orthorhombic zinc silicon nitride (Pna21, no. 33)
functional: CHGNet 0.3.0 (machine-learned potential)
unit cell volume: 169.0 Å³
number of formula units Z: 4

Au2HgSnSeTe3 (Cm, no. 8)
functional: PBEsol
unit cell volume (Z = 2): 497.6 Å³

Li4CuGa2AsS8 (P-42m)
functional: r2SCAN+rVV10
unit cell volume (Z = 1): 307.7 Å³

Hg2GeSiP4 (I-42m)
functional: r2SCAN+rVV10
unit cell volume: 345.4 Å³
number of atoms in the cell: 16
volume per atom: 21.59 Å³

dysprosium tribromide (C2/m, no. 12)
functional: r2SCAN+rVV10
unit cell volume (Z = 4): 547.7 Å³
volume per atom: 34.23 Å³

In2Al4Se5S (Cm, no. 8)
functional: r2SCAN+D3(BJ)
unit cell volume: 627.5 Å³
number of atoms in the cell: 24

In2AlN2P (C2, no. 5)
functional: SevenNet-l3i5 (machine-learned potential)
unit cell volume (12 atoms): 204.2 Å³

rutile SnO2 (P42/mnm)
functional: HSE06
unit cell volume: 72.33 Å³
number of formula units Z: 2

NiCoPt2 (Cmmm, no. 65)
functional: MACE-MPA-0 (machine-learned potential)
unit cell volume (Z = 2): 108.0 Å³
volume per atom: 13.50 Å³

CdSn2HgSe4 (P2/m, no. 10)
functional: PET-OMat-S (machine-learned potential)
unit cell volume: 207.5 Å³
number of formula units Z: 1

CoFeAlSe4 (P4122, no. 91)
functional: r2SCAN
unit cell volume (28 atoms): 549.9 Å³
volume per atom: 19.64 Å³

Al15RhTi8O40 (Cm, no. 8)
functional: r2SCAN
unit cell volume (128 atoms): 1312 Å³

Sc4Ti2MgZnN2 (I4/mmm, no. 139)
functional: HISS
unit cell volume: 323.0 Å³
number of atoms in the cell: 20
volume per atom: 16.15 Å³

L12 FePd3
functional: PET-OMATPES (a learned potential that was trained on r2SCAN), at its own relaxed structure and not DFT's
unit cell volume: 57.68 Å³
number of formula units Z: 1

CsScO2 (P21/c, no. 14)
functional: r2SCAN
unit cell volume (16 atoms): 346.7 Å³
volume per atom: 21.67 Å³

PbMg3SeTe3 (Pmm2, no. 25)
functional: PBEsol
unit cell volume: 276.0 Å³
number of atoms in the cell: 8
volume per atom: 34.50 Å³

FeCoNi2 (P4/mmm, no. 123)
functional: r2SCAN
unit cell volume: 43.48 Å³
number of formula units Z: 1

Al2O3 (P3121)
functional: PBEsol
unit cell volume: 183.4 Å³
number of formula units Z: 3

PbMgI4 (P2/m, no. 10)
functional: r2SCAN+rVV10
unit cell volume: 231.0 Å³
number of atoms in the cell: 6

vacancy-ordered double perovskite cesium titanium(IV) chloride
functional: r2SCAN
unit cell volume: 1097 Å³
number of atoms in the cell: 36
volume per atom: 30.48 Å³

RuGa2 (Fddd)
functional: PET-OMat (a learned potential that was trained on PBE), at its own relaxed structure and not DFT's
unit cell volume (24 atoms): 347.8 Å³

Mg4FeRh5 (P4/mmm, no. 123)
functional: r2SCAN
unit cell volume: 144.5 Å³
number of atoms in the cell: 10

Hf2MnAl3 (P63/mmc, no. 194)
functional: r2SCAN
unit cell volume: 203.3 Å³
number of atoms in the cell: 12

Gd3Pd4Si4 (Immm, no. 71)
functional: r2SCAN+rVV10
unit cell volume (22 atoms): 410.5 Å³
volume per atom: 18.66 Å³

TaMoSi (Cmcm)
functional: r2SCAN+rVV10
unit cell volume: 186.3 Å³
number of formula units Z: 4

TiCoCuAl (P4mm)
functional: PBEsol
unit cell volume: 50.79 Å³
number of formula units Z: 1

hexagonal niobium diboride
functional: PET-MAD-S 1.6 (machine-learned potential)
unit cell volume (3 atoms): 27.97 Å³

Ba2AuP2 (C2/m, no. 12)
functional: r2SCAN+rVV10
unit cell volume (20 atoms): 546.4 Å³

LaRh2GeP (P4/nmm, no. 129)
functional: r2SCAN
unit cell volume: 175.8 Å³
number of formula units Z: 2

YNiO(BO3) (P1, no. 1)
functional: r2SCAN+U
unit cell volume: 470.0 Å³
number of atoms in the cell: 42

Al2B6N5P3 (P3m1, no. 156)
functional: PBEsol
unit cell volume: 147.9 Å³
number of formula units Z: 1
volume per atom: 9.246 Å³

Hf3Ti3Mo2N8 (P2/m, no. 10)
functional: r2SCAN
unit cell volume: 167.6 Å³
number of formula units Z: 1
volume per atom: 10.47 Å³